Computed values

r²SCAN predicts that Ba2InAlO5 [Imma] has an electron polaron coupling constant α of 1.81, an electron polaron binding energy of 98 meV, an electron polaron effective mass of 0.44 m_0 and an average longitudinal optical (LO) phonon energy of 53 meV. r²SCAN gives β-Y2Si2O7 [C2/m] an electron polaron coupling constant α of 2.24, an electron polaron binding energy of 169 meV, an electron polaron effective mass of 0.87 m_0 and an average longitudinal optical (LO) phonon energy of 73 meV. r²SCAN predicts that LaF$_3$ [Pmmn, No. 59] has an electron polaron coupling constant α of 11.3, a hole Fröhlich parameter α$_h$ of 9.93 and an average longitudinal optical (LO) phonon energy of 50 meV. r²SCAN gives Ba3Lu4O9 [R32] an electron polaron coupling constant α of 3.29, an electron polaron binding energy of 148 meV, an electron polaron effective mass of 1.3 m_0, a hole Fröhlich parameter α$_h$ of 4.98, a hole polaron binding energy of 233 meV and an average longitudinal optical (LO) phonon energy of 42 meV. r²SCAN gives Na4SnO4 [P-1] an electron polaron coupling constant α of 2.24, an electron polaron binding energy of 116 meV, an electron polaron effective mass of 0.64 m_0 and an average longitudinal optical (LO) phonon energy of 50 meV. r²SCAN predicts that TaBO4 [I41/amd] has an electron polaron coupling constant α of 3.81, a hole Fröhlich parameter α$_h$ of 2.40, a hole polaron binding energy of 238 meV, a hole polaron effective mass of 3.3 m_0 and an average longitudinal optical (LO) phonon energy of 95 meV. r²SCAN predicts that ZrIrBi [F-43m, No. 216] has an electron polaron coupling constant α of 0.097, an electron polaron binding energy of 2.3 meV, an electron polaron effective mass of 0.086 m_0, a hole Fröhlich parameter α$_h$ of 0.242, a hole polaron binding energy of 5.8 meV and a hole polaron effective mass of 0.60 m_0. r²SCAN gives Cu2CdGeSeS3 [Cm, no. 8] an electron polaron coupling constant α of 0.210, an electron polaron binding energy of 6.1 meV, an electron polaron effective mass of 0.12 m_0, a hole Fröhlich parameter α$_h$ of 0.544, a hole polaron binding energy of 16 meV and an average longitudinal optical (LO) phonon energy of 29 meV. r²SCAN predicts that Pb$_2$Pd(SeO$_3$)$_2$Cl$_2$ [P2$_1$/c, No. 14] has an electron polaron coupling constant α of 4.43, an electron polaron binding energy of 131 meV, an electron polaron effective mass of 4.4 m_0, a hole Fröhlich parameter α$_h$ of 4.48, a hole polaron binding energy of 133 meV and a hole polaron effective mass of 4.6 m_0. r2SCAN+rVV10 and r2SCAN predicts that Janus SnSeS has an electron polaron coupling constant α of 0.737, an electron polaron binding energy of 23 meV, an electron polaron effective mass of 0.43 m_0 and an average longitudinal optical (LO) phonon energy of 30 meV. r²SCAN gives Rb$_4$SnO$_4$ [P-1, No. 2] an electron polaron coupling constant α of 3.17, an electron polaron binding energy of 110 meV, an electron polaron effective mass of 0.82 m_0 and an average longitudinal optical (LO) phonon energy of 33 meV. r²SCAN predicts that BiTeO$_4$ [C2, No. 5] has an electron polaron coupling constant α of 2.59, an electron polaron binding energy of 139 meV, an electron polaron effective mass of 1.5 m_0, a hole Fröhlich parameter α$_h$ of 3.48, a hole polaron binding energy of 189 meV and an average longitudinal optical (LO) phonon energy of 52 meV. r2SCAN+rVV10 and r2SCAN predicts that TiP2S6 [R3] has an electron polaron coupling constant α of 1.38, an electron polaron binding energy of 62 meV, a hole Fröhlich parameter α$_h$ of 1.07, a hole polaron binding energy of 47 meV and an average longitudinal optical (LO) phonon energy of 44 meV. r²SCAN predicts that Ga$_7$AlP$_8$ [F-43m, No. 216] has an electron polaron coupling constant α of 0.223, an electron polaron binding energy of 11 meV, an electron polaron effective mass of 0.35 m_0, a hole Fröhlich parameter α$_h$ of 0.231, a hole polaron binding energy of 12 meV and a hole polaron effective mass of 0.48 m_0. r²SCAN predicts that SrAl$_2$SiO$_6$ [C2/c, No. 15] has an electron polaron coupling constant α of 2.84, an electron polaron binding energy of 159 meV, an electron polaron effective mass of 0.82 m_0, a hole Fröhlich parameter α$_h$ of 6.81 and an average longitudinal optical (LO) phonon energy of 54 meV. r2SCAN+rVV10 and r2SCAN gives GaPSe$_2$S$_2$ [P1, No. 1] an electron polaron coupling constant α of 1.02, an electron polaron binding energy of 32 meV, an electron polaron effective mass of 0.97 m_0 and an average longitudinal optical (LO) phonon energy of 31 meV. r²SCAN gives ZnInGaO$_4$ [R3m, No. 160] an electron polaron coupling constant α of 1.01, an electron polaron binding energy of 71 meV, an electron polaron effective mass of 0.27 m_0, a hole Fröhlich parameter α$_h$ of 3.72, a hole polaron binding energy of 269 meV and an average longitudinal optical (LO) phonon energy of 69 meV. r²SCAN gives MgAs2 [I4122] an electron polaron coupling constant α of 0.289, an electron polaron binding energy of 7.5 meV, an electron polaron effective mass of 0.17 m_0, a hole Fröhlich parameter α$_h$ of 0.436, a hole polaron binding energy of 11 meV and a hole polaron effective mass of 0.37 m_0. r²SCAN predicts that SnGe$_3$O$_8$ [Immm, No. 71] has an electron polaron coupling constant α of 1.17, an electron polaron binding energy of 92 meV, an electron polaron effective mass of 0.30 m_0, a hole Fröhlich parameter α$_h$ of 2.78, a hole polaron binding energy of 225 meV and a hole polaron effective mass of 2.6 m_0. r²SCAN gives Mg$_2$GaO$_2$(BO$_3$) [Pbam, No. 55] an electron polaron coupling constant α of 1.75, an electron polaron binding energy of 148 meV, an electron polaron effective mass of 0.56 m_0 and an average longitudinal optical (LO) phonon energy of 83 meV.